AsSe2Te in P1; G0W0 from r2SCAN; calculated fundamental band gap from G₀W₀: 0.83 eV